DFT results

r2SCAN+rVV10 run on Ba4SeCl6 (Imm2) finished: ΔE_hull = 53 meV atom⁻¹, atomization energy per atom = 4.63 eV/atom, crystallographic density D_x = 4.18 g/cm3
r2SCAN+rVV10 run on Na3Y3NpTe8 (R-3m) finished: ΔE_hull = 41 meV atom⁻¹, atomization energy per atom = 4.22 eV/atom, crystallographic density D_x = 5.35 g/cm3, SOC-corrected formation energy = -1.453 eV/atom